DFT results

CdInAsS (space group R3m)
functional: r2SCAN+rVV10, harmonic
r2SCAN-calculated energy of zero-point motion: 29.5 meV per atom
entropy of lattice vibrations at 298 K at the r2SCAN level: 151.2 J/(mol K)